Computed values

Crystal  Space group  Method  Result
Mg7Br12  R-3  r2SCAN+rVV10  unit cell volume (hexagonal axes) 1495 Å³; number of atoms in the cell 57
hcp Al  P63/mmc  revTPSS  unit cell volume (2 atoms) 32.36 Å³; volume per atom 16.18 Å³
RbCd4As3  R-3m  r2SCAN+rVV10  cell volume V (hexagonal axes) 641.5 Å³; number of atoms in the cell 24; volume per atom 26.73 Å³
Ca8Zn6CdGa  Cmmm  r²SCAN  unit-cell volume 794.6 Å³; number of atoms in the cell 32
Cs2Se  Fdd2  r²SCAN  conventional cell volume 1160 Å³; number of formula units Z 8
CrVF7  C222_1  r2SCAN+U+rVV10  volume of the unit cell 402.8 Å³; number of atoms in the cell 36; volume per atom 11.19 Å³
Hf2CN  Pmmm  r²SCAN  conventional cell volume (Z = 1) 47.80 Å³; volume per atom 11.95 Å³
FeCoTe2  P-4m2  LDA  unit cell volume 80.57 Å³; number of formula units Z 1